First-principles data

rhombohedral MoS2(0001)/orthorhombic PbZrO3(100); r2SCAN+rVV10 with HSE06 band edges; valence band offset of MoS2 with respect to PbZrO3: -0.373 eV; conduction band offset of MoS2 with respect to PbZrO3: -2.50 eV
Pt6Ni2Mo [C2/m]; r²SCAN; unscreened plasma frequency: 3.41 eV; root-mean-square Fermi velocity: 2.69 ×10⁵ m/s; ρ_0 × λ: 12.8 ×10⁻¹⁶ Ω m²; minimum plasma energy ħω_p: 3.13 eV; maximum Drude plasma frequency: 3.67 eV; resistivity–mean free path product along the best axis: 10.7 ×10⁻¹⁶ Ω m²